Calculated properties

Ba3GdRe2O9 in P63/mmc, hexagonal, for T = 300 K
functional: DFT-r2SCAN
lattice thermal conductivity (a): 1.5 W/(m K)
lattice thermal conductivity (b): 1.5 W/(m K)
lattice thermal conductivity (c): 1.5 W/(m K)

non-crystalline Si40N40O20, Mn incorporated on the Si site (Mn_Si)
functional: DFT-HSE06
remark: this method failed its lab check in oxides; a learned potential made the glass
standard deviation over sites of the transition level above valence band (+1/0): 0.17 eV
standard deviation over sites of the transition level above valence band (0/-1): 0.47 eV
standard deviation over sites of the transition level above valence band (-1/-2): 0.35 eV

CsPuCO5 in P63/mmc, hexagonal
functional: DFT-PBEsol
magnetic moment: 0.4 μB/atom

KLaUS4 in Imma, orthorhombic
functional: r2SCAN+rVV10
mean Bader basin volume (K): 22.7 Å³
mean Bader basin volume (La): 22.2 Å³
mean Bader basin volume (U): 20.4 Å³
mean Bader basin volume (S): 36.8 Å³

Au2GeSe2S in Cmc21, orthorhombic
functional: r2SCAN+rVV10
density: 7.72 g/cm³
energy above competing phases: 172 meV/atom
cohesive energy: 3.39 eV/atom

Sr3P4 in Fdd2, orthorhombic, Se incorporated on the P sublattice (Se_P), 16b position, fractional coordinates 0.09, 0.17, 0.99
functional: DFT-HSE06
transition level above valence band (+1/0): 0.63 eV
transition level below conduction band (+1/0): 0.87 eV
transition level above valence band (0/-1): 0.95 eV
transition level below conduction band (0/-1): 0.54 eV

Cs2Cr2UO9(NO3)2 in P-1, triclinic
functional: DFT-HSE06
calculated band gap: 4.0 eV

TiCoNiSn in F-43m, cubic
functional: DFT-r2SCAN
remark: metallic, and in good metals electrons carry most of the heat
bulk over shear modulus: 2.32
longitudinal sound speed: 5.51 km/s
transverse sound speed: 2.89 km/s
mean sound speed: 3.23 km/s
Debye temperature: 398 K
minimum lattice thermal conductivity: 1.1 W/(m K)

CuNb3Se6 in P63/mcm
functional: DFT-r2SCAN
permittivity at 633 nm (ε1): 17
permittivity at 633 nm (ε2): 6.4

tetragonal tin monophosphide (110)
functional: DFT-r2SCAN
surface energy: 0.5 J/m2

HgInTeI in P3m1, trigonal, (0001) in-plane biaxial strain of +1.6%, no out-of-plane cell relaxation
functional: HSE06+D3
calculated band gap: 1.2 eV

YCrIn5 in P4/mmm, tetragonal
functional: DFT-r2SCAN
colour CIELAB (L*): 83
colour CIELAB (a*): 0.00
colour CIELAB (b*): -1
colour CIELAB (C*): 1

Ag2GeO3(001)/SrTiO3(110) heterojunction
functional: r2SCAN+rVV10 with HSE06 band edges
valence offset (film less substrate): 0.594 eV
conduction offset (film less substrate): -1.50 eV

Pb2HgCl4 in C2/m
functional: DFT-HSE06
calculated band gap: 2.3 eV

CaAuAg3 in I4mm, tetragonal
functional: DFT (LDA)
remark: doubtful: it includes the strain energy of another functional's geometry
formation energy: -0.2 eV/atom

Na2GaF5 in P4/mmm, tetragonal
functional: DFT-r2SCAN
remark: without LO-TO splitting
highest zone-center phonon: 653 cm-1